crystal, symmetry, functional, result
SrPt2Zn5, Immm, r2SCAN meta-GGA, electric field gradient (EFG) Vzz at strontium nuclei 7.91 ×10²¹ V/m²; EFG asymmetry parameter η at the Sr site 0.12; Sr quadrupolar coupling magnitude 58.3 MHz; Sr NQR frequency ν_NQR (highest line) 9.71 MHz
Rb2BiMoO4(PO4), Ibca, r2SCAN meta-GGA, electric field gradient (EFG) Vzz at phosphorus nuclei 1.51 ×10²¹ V/m²; EFG asymmetry parameter η at the P site 0.28